{"compound": "AmIF", "space_group": "P4/nmm", "method": "r²SCAN+rVV10", "Am–F nearest-neighbor distance [Å]": 2.53, "Am–I nearest-neighbor distance [Å]": 3.33}
{"compound": "Zr5CoRu4", "space_group": "P4/mmm", "method": "r2SCAN meta-GGA", "ε_2^inter(0.5 eV)": 38, "ε_2^inter(0.75 eV)": 28, "ε_2^inter(1 eV)": 28, "ε_2^inter(1.25 eV)": 27, "ε_2^inter(1.5 eV)": 24, "ε_2^inter(2 eV)": 22}
{"compound": "Sr6Pd3Pt", "space_group": "P2_1/m", "method": "r2SCAN meta-GGA", "calculated band gap including spin-orbit coupling [eV]": 0.00}
{"compound": "Ti2FeRh", "space_group": "Fm-3m", "method": "r2SCAN meta-GGA", "net magnetization [μ_B/atom]": 0.21}